First-principles data

Task: estimate the SevenNet-0 (machine-learned potential) result for Ag7Pb3 (C2/m).
Answer: frequency of the lowest Γ-point optical mode (negative values denote imaginary frequencies) 28.27 cm^-1

Task: estimate the r²SCAN result for tetragonal pentatantalum trisilicide.
Answer: density of states at the Fermi energy including spin-orbit interaction 0.33 per eV per atom and cohesive energy including spin-orbit coupling 7.07 eV/atom

Task: estimate the r²SCAN result for CaFe2SiP (I4mm, no. 107).
Answer: shear modulus G 72.9 GPa, modulus of elasticity 179 GPa, transverse contraction ratio 0.23, density 4.56 g/cm3, bulk modulus of elasticity 110 GPa and universal anisotropy 0.13

Q: What does r²SCAN give for the point defect Mo_Y (12-fold site) in YSi3 (yttrium silicide) (I4/mmm, no. 139) (substituted fraction x = 1/8)?
A: The unit-cell edge length a is 7.223 angstrom, the cell length c is 10.53 angstrom, the average distance from the impurity site to the 12 nearest atoms is 2.811 angstrom and the change in average atomic volume is -2.693 %.

Q: What does HSE06 give for CaAgAs (calcium silver arsenide) (Pnma, no. 62)?
A: The computed lowest direct bandgap is 0.42 eV, the computed SOC-corrected band gap is 0.40 eV and the computed smallest same-k valence-to-conduction gap with SOC is 0.40 eV.

Q: What does r2SCAN+rVV10 give for HgGeSe (C2/m)?
A: The absorption cross section per particle volume (C_abs/V) for a small sphere immersed in water, 400 to 700 nm is 10 μm²/μm³ and the absorption cross section per particle volume (C_abs/V) for a small sphere immersed in water, 700 to 1350 nm is 3.4 μm²/μm³.

Q: What does Stillinger-Weber (force field) give for Zn3HgSSe2Te (Pmm2)?
A: The transverse acoustic velocity vT in polycrystalline form is 2.244 km/s and the Debye characteristic temperature from elastic data is 256.4 K.

Q: What does r²SCAN give for GdReB4 (gadolinium rhenium boride) (Pbam, no. 55)?
A: The bulk modulus B is 234 GPa.

Q: What does r²SCAN give for Ba3PaZr2O9 (barium protactinium zirconium oxide) (P-3m1, no. 164)?
A: The occupation n_4d per Zr atom is 1.8, the barycentre of the filled part of the Zr 4d band referenced to the Fermi energy is -6.72 eV, the occupation n_2p per O atom is 5.0 and the barycentre of the filled part of the O 2p band referenced to the Fermi energy is -5.70 eV.

Task: estimate the rVV10 result for TaCuTe5 (tantalum copper telluride) (Cmcm, no. 63) (remark: without LO-TO splitting).
Answer: highest Γ-point phonon frequency 183 cm^-1

Q: What does r²SCAN give for intermetallic V3CoRh6 (P21/m, no. 11)?
A: The density of states at the Fermi level is 0.77 per eV per atom.

Task: estimate the r²SCAN result for the 2H-barium nickelate (10-10) surface (P63/mmc, no. 194) (spin polarisation off).
Answer: VBM depth below vacuum 3.88 eV

Q: What does r²SCAN give for CsLiMnS2 (cesium lithium manganese sulfide) (I-4m2, no. 119)?
A: The computed band gap Eg is 2.47 eV.

Task: estimate the OFR2 result for NbPt (Pmma) (+1.2% shear strain between [010] and [001]).
Answer: density of states N(E) averaged over approximately EF ± 0.2 eV 0.846 states/eV per atom, average Fermi velocity 4.111 10⁵ m/s, E_strain 0.537 meV per atom and shearing stress 0.887 GPa

Task: estimate the r²SCAN result for PrPt2B2C (I4/mmm, no. 139).
Answer: quadrupole asymmetry parameter for boron 0.00, abs(CQ) for B 1.82 MHz and quadrupole asymmetry parameter for carbon 0.00

Q: What does r²SCAN give for NbGaSi (niobium gallium silicide) (Cmcm, no. 63)?
A: The abs(CQ) for Ga is 9.60 MHz, the highest NQR transition frequency for Ga is 5.08 MHz, the Vzz(Si) is 3.87 ×10²¹ V/m² and the quadrupole asymmetry parameter for silicon is 0.34.

Q: What does r²SCAN give for Ti3Ru5B2 (titanium ruthenium boride) (P4/mbm, no. 127)?
A: The atomic volume is 12.7 A^3/atom.

Task: estimate the r2SCAN and r2SCAN+rVV10 result for BaZnGeSe4 (Ama2, no. 40).
Answer: largest linear electro-optic coefficient 4.77 pm/V, largest EO figure of merit n³r 64.8 pm/V and highest n³r normalized by the relative permittivity in the field direction 7.32 pm/V

Q: What does r2SCAN+SOC give for Bi2CuO4 (I4cm)?
A: The Cu orbital magnetic moment (spin quantization axis along c) is 0.077 Bohr magnetons, the O orbital magnetic moment (spin quantization axis along c) is -0.004 Bohr magnetons, the orbital moment of Cu for a-axis magnetisation is 0.023 Bohr magnetons and the orbital moment of O for a-axis magnetisation is -0.001 Bohr magnetons.

Q: What does r²SCAN give for Sr2B2O5 (P21/c)?
A: The max. phonon frequency is 1492 cm^-1, the ωLO,max at Γ is 1492 cm^-1, the average phonon frequency is 493 cm^-1, the Debye temperature from the mean phonon frequency is 947 K, the largest frequency gap in the phonon band structure is 213 cm^-1 and the ZPE is 91.8 meV per atom.

Q: What does r²SCAN give for intermetallic VRhIrPt (Pmmm, no. 47)?
A: The ε1 at 633 nm is -0.93 and the imaginary permittivity ε″ at 633 nm is 52.

Q: What does r²SCAN give for intermetallic NbMnFeSn (F-43m, no. 216)?
A: The atomic volume is 15.5 A^3/atom.

Q: What does r²SCAN give for cubic perovskite BaRuO3 (Pm-3m)?
A: The computed band gap Eg is 0.00 eV.

Task: estimate the r²SCAN result for Al4CON2 (I-42m, no. 121) (temperature: 300 K).
Answer: median MFP of heat-carrying phonons 72 nm, thermal-conductivity-weighted median phonon group velocity 5.8 km/s and median lifetime of heat-carrying phonons 12 ps

Task: estimate the r²SCAN result for LaPdZn2Si (lanthanum palladium zinc silicide) (Imm2, no. 44).
Answer: CIELAB lightness L* 77, redness (a*) 1, b* 5 and chroma in the CIE L*a*b* colour space 5

Q: What does r²SCAN give for InSn2(PO4)2F5 (P21/c, no. 14)?
A: The computed lowest direct bandgap is 3.79 eV and the computed SOC-corrected band gap is 3.78 eV.

Q: What does PBEsol+DMFT give for Cr2AuN (chromium gold nitride) (Pmmn, no. 59) (remark: not the ground state)?
A: The highest long-lived on-site d-electron moment in the paramagnetic (PM) phase is 0.979 Bohr magnetons, the largest instantaneous d-shell magnetic moment is 2.319 Bohr magnetons and the quasiparticle mass enhancement is 1.881.

Q: What does r²SCAN give for K2Sb2(SO4)F6 (P21/c)?
A: The effective mass of holes in the b direction is 2.4 m_e and the hole mass mh at 23 degrees from [101] is 4.3 m_e.

Task: estimate the r²SCAN result for SrMg2AuGa (I4mm).
Answer: density of states at the Fermi energy including spin-orbit interaction 0.61 per eV per atom

Task: estimate the r2SCAN+rVV10 result for MgAl2O4(110)/YScO3(001).
Answer: work of separation (WoS) 2.62 J m⁻², shortest film–substrate distance 1.75 angstrom and interface dipole barrier 0.569 eV

Task: estimate the r²SCAN result for GaAlO3 (gallium aluminum oxide) (Pna21, no. 33).
Answer: dominant Raman mode frequency 715 cm^-1, percent of the area under the Raman spectrum due to the strongest band 10, Raman scattering efficiency of the most intense mode 9.4 ×10⁻⁹ per cm per sr, Raman scattering efficiency dS/dΩ summed over all modes 93 ×10⁻⁹ per cm per sr and directionally averaged high-frequency permittivity 3.43

Q: What does r²SCAN give for intermetallic Sr2Ca (Cm, no. 8)?
A: The number of interstitial electrons per formula unit is 0.11.